[DFT (r2SCAN)] cesium lanthanum copper antimonide (CsLaCu2Sb2) (P-3m1): volume of the conventional unit cell = 177.7 Å³, number of formula units Z = 1
[DFT (r2SCAN)] rubidium silver fluoride (Rb3Ag2F9) (P-3m1): volume of the conventional unit cell (14 atoms) = 240.8 Å³
[DFT (r2SCAN)] Mn(SeO3)2 (Pa-3): volume of the conventional unit cell (Z = 4) = 470.5 Å³
[r2SCAN+rVV10] potassium platinum selenide (KPt2Se3) (R-3m): volume of the conventional unit cell (hexagonal axes) = 895.3 Å³, number of atoms in the cell = 36, volume per atom = 24.87 Å³